DFT results

Calculations on Fe2PtPd (Pmmm) with SevenNet-0 (machine-learned potential) yield a cell volume of 55.30 Å³, a number of atoms in the cell of 4 and a volume per atom of 13.83 Å³. Calculations on ordered Ga₀.₅Al₀.₅P (P3m1, no. 156) with GFN1-xTB (tight binding) yield a cell volume of 175.6 Å³ and a number of atoms in the cell of 8. Calculations on InAlP₂ (R3m, no. 160) with AM05 yield a cell volume (hexagonal axes) of 550.0 Å³, a number of formula units Z of 6 and a volume per atom of 22.91 Å³. Calculations on Zr₂Se₃ (R3̄, no. 148) with DFT (r2SCAN) yield a cell volume (hexagonal axes, Z = 6) of 711.9 Å³ and a volume per atom of 23.73 Å³. With rev-vdW-DF2, we obtain for PbCdSSe (P63mc) a cell volume of 228.8 Å³, a number of formula units Z of 2 and a volume per atom of 28.61 Å³. With DFT (LDA), we obtain for NiSi (Pmmn, no. 59) a cell volume of 44.47 Å³, a number of atoms in the cell of 4 and a volume per atom of 11.12 Å³. With AM05, we obtain for NASICON-type RbTi₂(PO₄)₃ a cell volume (hexagonal axes, 108 atoms) of 1437 Å³. Calculations on InVSe3 (P21/m) with DFT (r2SCAN) yield a cell volume (10 atoms) of 241.2 Å³. Calculations on Na₂LiAlAs₂ (Ibam, no. 72) with r2SCAN+rVV10 yield a cell volume of 489.6 Å³ and a number of atoms in the cell of 24. Calculations on La₂Rh₄FeBi₃ (P4̄m2, no. 115) with AM05 (remark: not the ground state) yield a cell volume (Z = 1) of 213.6 Å³. Calculations on ZrTiZnGa (I-4m2) with PET-MAD-S 1.6 (machine-learned potential) yield a cell volume (8 atoms) of 135.3 Å³ and a volume per atom of 16.92 Å³. Calculations on Mo3ReS8 (P-6m2) with r2SCAN+D3(BJ)-ATM yield a cell volume of 217.1 Å³ and a number of atoms in the cell of 12.